{"formula": "triclinic CaGe₂O₅", "xc": "LDA", "volume of the unit cell [Å³]": 177.3, "number of formula units Z": 2, "volume per atom [Å³]": 11.08}
{"formula": "Li2MnO2", "sg": "P-3m1", "xc": "PBEsol", "cell volume (Z = 1) [Å³]": 45.52}
{"formula": "NaCu3Pd4O12", "sg": "Im-3", "xc": "r2SCAN", "volume of the conventional unit cell (40 atoms) [Å³]": 409.6, "volume per atom [Å³]": 10.24}
{"formula": "monoclinic Cd₅ZnO₆", "sg": "C2/m", "xc": "HSE06", "volume of the conventional unit cell (24 atoms) [Å³]": 299.8}
{"formula": "monoclinic SrCaMg₄P₂As₂", "sg": "Cm", "xc": "PET-MAD-S 1.6 (machine-learned potential)", "unit cell volume [Å³]": 466.0, "number of formula units Z": 2}
{"formula": "orthorhombic ZnSb₂", "sg": "Immm", "xc": "PBEsol", "unit cell volume [Å³]": 288.3, "number of formula units Z": 4}
{"formula": "CaHfAu2", "sg": "P4/mmm", "xc": "AM05", "unit cell volume (4 atoms) [Å³]": 84.01, "volume per atom [Å³]": 21.00}
{"formula": "tetragonal ordered Al₀.₅In₀.₅N", "sg": "P4̄m2", "xc": "PBEsol", "unit cell volume (4 atoms) [Å³]": 51.06}
{"formula": "monoclinic Mg₆Zn₁₄UTe₃O₃₂", "sg": "C2", "xc": "HSE06", "unit-cell volume [Å³]": 1267, "number of formula units Z": 2}
{"formula": "tetragonal Ge₂STe", "sg": "P4/mmm", "xc": "CHGNet 0.3.0 (machine-learned potential)", "volume of the unit cell [Å³]": 95.91, "number of formula units Z": 1}
{"formula": "monoclinic NbOBr₂", "sg": "Cm", "xc": "r²SCAN+rVV10", "unit cell volume [Å³]": 361.8, "number of formula units Z": 4, "volume per atom [Å³]": 22.61}
{"formula": "CuAu-ordered In₀.₅Ga₀.₅P", "xc": "PBE", "volume of the conventional unit cell [Å³]": 94.17, "number of atoms in the cell": 4}
{"formula": "cubic Co₃NiSi₈", "sg": "Pm3̄m", "xc": "PET-OMat-S (machine-learned potential)", "unit cell volume [Å³]": 154.1, "number of formula units Z": 1, "volume per atom [Å³]": 12.84}
{"formula": "rhombohedral Ti₄BiSb₃", "sg": "R3", "xc": "PET-MAD-S 1.6 (machine-learned potential)", "cell volume V (hexagonal axes, 24 atoms) [Å³]": 486.9, "volume per atom [Å³]": 20.29}
{"formula": "orthorhombic Na₂Te₂O₇", "sg": "Imma", "xc": "PBEsol", "unit-cell volume [Å³]": 555.8, "number of atoms in the cell": 44, "volume per atom [Å³]": 12.63}
{"formula": "AgZr2", "sg": "Cmcm", "xc": "EAM (force field)", "remark": "doubtful: it relaxed to a cell whose proportions differ from the given one's by over 8%", "cell volume (12 atoms) [Å³]": 256.7}